First-principles data

At the r2SCAN level, Ga3V4 in I4/mmm, tetragonal shows a shear modulus G of 69.9 GPa, a Young modulus of 174 GPa, a Poisson's ratio σ of 0.24, a mass density of 6.77 g cm⁻³, a modulus of hydrostatic compression of 112 GPa and a universal elastic anisotropy index of 0.84.
According to r2SCAN+U, Co2Na7O6 in Cc, monoclinic has a shear modulus G of 21.5 GPa, a Young modulus of 56.4 GPa, a Poisson's ratio σ of 0.31, a mass density of 2.93 g cm⁻³, a modulus of hydrostatic compression of 48.3 GPa and a universal elastic anisotropy index of 0.49.
According to r2SCAN, Hf6C5 in C2/m, monoclinic has a shear modulus G of 166 GPa and a Young modulus of 394 GPa.
At the r2SCAN level, NbPd5P in P4/mmm shows a shear modulus G of 47.5 GPa, a Young modulus of 132 GPa, a Poisson's ratio σ of 0.38, a mass density of 10.2 g cm⁻³, a modulus of hydrostatic compression of 191 GPa and a universal elastic anisotropy index of 0.71.
At the r2SCAN level, ZrMnAs in P-62m shows a shear modulus G of 78.6 GPa, a Young modulus of 196 GPa, a Poisson's ratio σ of 0.25, a mass density of 7.32 g cm⁻³, a modulus of hydrostatic compression of 128 GPa and a universal elastic anisotropy index of 0.27.
According to r2SCAN, Al4CdAs4S in I-4, tetragonal has a shear modulus G of 36.3 GPa and a Young modulus of 93 GPa.
According to r2SCAN, Zn3BePt4 in P4/mmm, tetragonal has a shear modulus G of 79 GPa and a Young modulus of 210 GPa.
At the r2SCAN level, BiPd5Ca2 in I4mm, tetragonal shows a shear modulus G of 17.7 GPa, a Young modulus of 49.6 GPa, a Poisson's ratio σ of 0.40, a mass density of 9.00 g cm⁻³, a modulus of hydrostatic compression of 79.4 GPa and a universal elastic anisotropy index of 0.97.
At the r2SCAN level, La2IrCu3Ga4 in P-4m2 shows a shear modulus G of 35.0 GPa, a Young modulus of 94.2 GPa, a Poisson's ratio σ of 0.34, a mass density of 8.47 g cm⁻³, a modulus of hydrostatic compression of 101 GPa and a universal elastic anisotropy index of 0.92.
At the r2SCAN+rVV10 level, Ga4Sb3As in P-43m, cubic shows a shear modulus G of 37.1 GPa, a Young modulus of 92.1 GPa, a Poisson's ratio σ of 0.24, a mass density of 5.55 g cm⁻³, a modulus of hydrostatic compression of 59.4 GPa and a universal elastic anisotropy index of 0.41.
According to r2SCAN+rVV10, Au2GeTe3 in Imm2, orthorhombic has a shear modulus G of 15.8 GPa, a Young modulus of 43.6 GPa, a Poisson's ratio σ of 0.37, a mass density of 7.86 g cm⁻³, a modulus of hydrostatic compression of 56.8 GPa and a universal elastic anisotropy index of 1.4.
At the r2SCAN+rVV10 level, PaCl4 (protactinium tetrachloride) in I4_1/amd, tetragonal shows a shear modulus G of 21.4 GPa, a Young modulus of 54.7 GPa, a Poisson's ratio σ of 0.28, a mass density of 4.71 g cm⁻³, a modulus of hydrostatic compression of 36.8 GPa and a universal elastic anisotropy index of 1.6. In the lab, it shows a density of 4.72 g/cm³ (ThCl4 type, body-centred tetragonal, X-ray density, X-ray diffraction).
At the r2SCAN level, NiNb2P in P2_1/m, monoclinic shows a shear modulus G of 118 GPa, a Young modulus of 302 GPa, a Poisson's ratio σ of 0.28, a mass density of 7.91 g cm⁻³, a modulus of hydrostatic compression of 225 GPa and a universal elastic anisotropy index of 0.22.
According to r2SCAN+rVV10, C14H8Mn2N2O10 in P21/c has a shear modulus G of 14.7 GPa, a Young modulus of 37.2 GPa, a Poisson's ratio σ of 0.27, a mass density of 2.12 g cm⁻³, a modulus of hydrostatic compression of 18.3 GPa and a universal elastic anisotropy index of 7.3.
According to r2SCAN, MnWNb6 in I4/mmm, tetragonal has a shear modulus G of 52.8 GPa, a Young modulus of 143 GPa, a Poisson's ratio σ of 0.36, a mass density of 9.67 g cm⁻³, a modulus of hydrostatic compression of 168 GPa and a universal elastic anisotropy index of 0.24.
At the r2SCAN+rVV10 level, C12H16CdK2N12O16 in C2/m, monoclinic shows a shear modulus G of 9.4 GPa, a Young modulus of 25.8 GPa, a Poisson's ratio σ of 0.36, a mass density of 2.26 g cm⁻³, a modulus of hydrostatic compression of 25.3 GPa and a universal elastic anisotropy index of 16.
According to r2SCAN, Al3Cu2Pd in P4/mmm, tetragonal has a shear modulus G of 51.0 GPa, a Young modulus of 137 GPa, a Poisson's ratio σ of 0.34, a mass density of 6.52 g cm⁻³, a modulus of hydrostatic compression of 144 GPa and a universal elastic anisotropy index of 3.8.
According to r2SCAN, Au9Pd2Sr3 in Immm, orthorhombic has a shear modulus G of 23 GPa and a Young modulus of 63 GPa.
According to r2SCAN, VPt2Al4 in R-3m has a shear modulus G of 86.4 GPa, a Young modulus of 219 GPa, a Poisson's ratio σ of 0.27, a mass density of 8.43 g cm⁻³, a modulus of hydrostatic compression of 159 GPa and a universal elastic anisotropy index of 0.27.
According to r2SCAN+rVV10, Ag2BaSiTe3Se in P1, triclinic has a shear modulus G of 12.6 GPa, a Young modulus of 33.3 GPa, a Poisson's ratio σ of 0.32, a mass density of 5.83 g cm⁻³, a modulus of hydrostatic compression of 27.8 GPa and a universal elastic anisotropy index of 1.5.
According to r2SCAN, Ir6FeTi in P4/mmm, tetragonal has a shear modulus G of 174 GPa, a Young modulus of 440 GPa, a Poisson's ratio σ of 0.27, a mass density of 18.6 g cm⁻³, a modulus of hydrostatic compression of 315 GPa and a universal elastic anisotropy index of 0.64.
According to r2SCAN, wadeite-type TiRb2Si3O9 has a shear modulus G of 55.6 GPa, a Young modulus of 135 GPa, a Poisson's ratio σ of 0.22, a mass density of 3.60 g cm⁻³, a modulus of hydrostatic compression of 77.7 GPa and a universal elastic anisotropy index of 0.16.
At the r2SCAN level, double hexagonal close-packed yttrium shows a shear modulus G of 24.3 GPa, a Young modulus of 60.3 GPa, a Poisson's ratio σ of 0.24, a mass density of 4.39 g cm⁻³, a modulus of hydrostatic compression of 38.9 GPa and a universal elastic anisotropy index of 0.12. When Y (hcp, P63/mmc) is measured, the shear modulus is 25.4 GPa, the Poisson's ratio is 0.265 (production-grade metal), the density is 4.47 g/cm³ (298 K) and the bulk modulus is 41 GPa. When Y (α, P63/mmc) is measured, the Young's modulus is 66.3 GPa.
At the r2SCAN+rVV10 level, Al2Ga2In2Mn3Te12 in Pmm2, orthorhombic shows a shear modulus G of 15 GPa and a Young modulus of 37 GPa.
At the r2SCAN level, Ni3Lu in P-4m2, tetragonal shows a shear modulus G of 64 GPa and a Young modulus of 168 GPa.
According to r2SCAN, Cr3Mg2N5 in P6_3/mmc, hexagonal has a shear modulus G of 171 GPa and a Young modulus of 408 GPa.
At the r2SCAN+U level, Ba2AgCo3F12 in C2/m shows a shear modulus G of 23.2 GPa, a Young modulus of 60.8 GPa, a Poisson's ratio σ of 0.31, a mass density of 5.15 g cm⁻³, a modulus of hydrostatic compression of 51.9 GPa and a universal elastic anisotropy index of 0.97.
At the r2SCAN+rVV10 level, C14H20N2NaO2P in Cc, monoclinic shows a shear modulus G of 4.2 GPa, a Young modulus of 11.1 GPa, a Poisson's ratio σ of 0.32, a mass density of 1.32 g cm⁻³, a modulus of hydrostatic compression of 10.2 GPa and a universal elastic anisotropy index of 0.70.
According to r2SCAN, GaPd4MgLi4 in Cmmm, orthorhombic has a shear modulus G of 31 GPa and a Young modulus of 76 GPa.
According to r2SCAN, K2(H6TeO6)(SeO4) (potassium selenate tellurate) in C2/c, monoclinic has a shear modulus G of 11.3 GPa, a Young modulus of 29.7 GPa, a Poisson's ratio σ of 0.31, a mass density of 3.04 g cm⁻³, a modulus of hydrostatic compression of 25.9 GPa and a universal elastic anisotropy index of 2.9.
According to r2SCAN+rVV10, scheelite-type lutetium orthovanadate has a shear modulus G of 68 GPa and a Young modulus of 180 GPa.
According to r2SCAN+rVV10, CaGeTe2 in Pm, monoclinic has a shear modulus G of 19 GPa and a Young modulus of 49 GPa.